Computed values

| formula | symmetry | method | r2SCAN average phonon linewidth-to-frequency ratio at 300 K [%] |
|---|---|---|---|
| orthorhombic Ag<sub>2</sub>GeTe<sub>2</sub>Se | Cmc2<sub>1</sub>, no. 36 | Boltzmann equation in r2SCAN | 8.3 |